DFT results

r²SCAN+rVV10 run on La5Sn2NTe (P4/mmm) finished: energy above hull = 75 meV/atom, cohesive energy = 5.16 eV/atom, states at Fermi level = 0.86 per eV per atom, unenhanced Sommerfeld coefficient = 18.18 mJ/(mol K²), density = 6.33 g/cm³, formation energy with spin-orbit coupling = -1.229 eV/atom
r²SCAN run on RhIr2Zn5 (I4/mmm) finished: energy above hull = 23 meV/atom, cohesive energy = 3.69 eV/atom, states at Fermi level = 0.29 per eV per atom, unenhanced Sommerfeld coefficient = 5.36 mJ/(mol K²), density = 12.55 g/cm³, formation energy with spin-orbit coupling = -0.303 eV/atom
PBEsol+DMFT run on PtCoAs (P4/nmm, No. 129) finished: electronic heat capacity coefficient γ = 2.628 mJ/(mol K²)
r²SCAN run on NiMgGe (Pnma, No. 62) finished: energy above hull = 0.0 meV/atom, cohesive energy = 3.78 eV/atom, states at Fermi level = 0.39 per eV per atom, unenhanced Sommerfeld coefficient = 2.76 mJ/(mol K²), density = 5.76 g/cm³
r²SCAN run on Li2EuPb (Fm-3m) finished: energy above hull = 0.0 meV/atom, cohesive energy = 2.54 eV/atom, states at Fermi level = 0.13 per eV per atom, unenhanced Sommerfeld coefficient = 1.20 mJ/(mol K²), density = 6.87 g/cm³, formation energy with spin-orbit coupling = -0.512 eV/atom
r²SCAN+rVV10 run on TlKBr4 (Pnna, No. 52) finished: isochoric heat capacity (50 K) = 92.4 J/(mol K), isochoric heat capacity (100 K) = 126.0 J/(mol K), isochoric heat capacity (200 K) = 142.8 J/(mol K), isochoric heat capacity (298 K) = 146.4 J/(mol K), isochoric heat capacity (600 K) = 148.8 J/(mol K), isochoric heat capacity (1000 K) = 149.4 J/(mol K)
PBEsol+DMFT at 600 K with a fixed double counting run on Mn2Cr2TiZr (Imm2, No. 44), double counting: fixed, bands: pbesol, kelvin: 600 finished: magnetic ions' share of the states at the poorer edge of the gap by DMFT, taken as 0 if there is no gap or a wide band sets it = 0.00 %, electronic heat capacity coefficient by DMFT = 28.2 mJ/(mol K²)
PBEsol+DMFT run on NiFe2 (Immm, No. 71), +2% biaxial strain parallel to (010) finished: electronic heat capacity coefficient γ = 43.41 mJ/(mol K²)
r²SCAN run on Zn2Co7La3 (R-3m, No. 166) finished: energy above hull = 108 meV/atom, cohesive energy = 4.01 eV/atom, states at Fermi level = 0.61 per eV per atom, unenhanced Sommerfeld coefficient = 17.4 mJ/(mol K²), density = 8.08 g/cm³
PBEsol+DMFT run on NiAs-type NbS, initialized in the NiAs-type phase finished: electronic heat capacity coefficient γ = 3.584 mJ/(mol K²)
r²SCAN+rVV10 run on HgMg2Se3 (Cc, No. 9) finished: isochoric heat capacity (50 K) = 55.2 J/(mol K), isochoric heat capacity (100 K) = 96.0 J/(mol K), isochoric heat capacity (200 K) = 130.2 J/(mol K), isochoric heat capacity (298 K) = 139.8 J/(mol K), isochoric heat capacity (600 K) = 147.0 J/(mol K), isochoric heat capacity (1000 K) = 148.8 J/(mol K)
r²SCAN run on MnPtZn2 (I4/mmm) finished: energy above hull = 0.0 meV/atom, cohesive energy = 3.46 eV/atom, states at Fermi level = 0.25 per eV per atom, unenhanced Sommerfeld coefficient = 2.32 mJ/(mol K²), density = 11.14 g/cm³, formation energy with spin-orbit coupling = -0.486 eV/atom